Computed values

Task: estimate the DFT (r2SCAN) result for Pd4Pt5Cu2 [C2/m].
Answer: mean atoms-in-molecules (AIM) charge on Pd 0.03 e, mean atoms-in-molecules (AIM) charge on Pt -0.18 e and mean atoms-in-molecules (AIM) charge on Cu 0.38 e

Task: estimate the DFT (r2SCAN) result for ZrGa₂Al₃ [#15].
Answer: mean atoms-in-molecules (AIM) charge on Zr 1.07 e, mean atoms-in-molecules (AIM) charge on Ga -1.03 e and mean atoms-in-molecules (AIM) charge on Al 0.33 e

Task: estimate the DFT (r2SCAN) result for RaBr₂F₈ [#82].
Answer: mean atoms-in-molecules (AIM) charge on Ra 1.83 e, mean atoms-in-molecules (AIM) charge on Br 1.54 e and mean atoms-in-molecules (AIM) charge on F -0.61 e

Q: What does DFT (r2SCAN) give for Fe₅CoRh₂ [#139]?
A: The mean atoms-in-molecules (AIM) charge on Fe is 0.32 e, the mean atoms-in-molecules (AIM) charge on Co is -0.22 e and the mean atoms-in-molecules (AIM) charge on Rh is -0.70 e.

Task: estimate the DFT (r2SCAN) result for Hf4Mn7Ge6 [Im-3m].
Answer: mean atoms-in-molecules (AIM) charge on Hf 1.45 e, mean atoms-in-molecules (AIM) charge on Mn 0.07 e and mean atoms-in-molecules (AIM) charge on Ge -1.05 e

Task: estimate the DFT (r2SCAN) result for Ta₂Pt₃S₈ [#55].
Answer: mean atoms-in-molecules (AIM) charge on Pt 0.18 e, mean atoms-in-molecules (AIM) charge on Ta 2.07 e and mean atoms-in-molecules (AIM) charge on S -0.58 e

Task: estimate the DFT (r2SCAN) result for La2PtZn7 [P-4m2].
Answer: mean atoms-in-molecules (AIM) charge on La 1.54 e, mean atoms-in-molecules (AIM) charge on Pt -1.23 e and mean atoms-in-molecules (AIM) charge on Zn -0.26 e

Task: estimate the DFT (r2SCAN) result for Ba2NiP3 [P21/c].
Answer: mean atoms-in-molecules (AIM) charge on Ba 1.31 e, mean atoms-in-molecules (AIM) charge on Ni -0.16 e and mean atoms-in-molecules (AIM) charge on P -0.82 e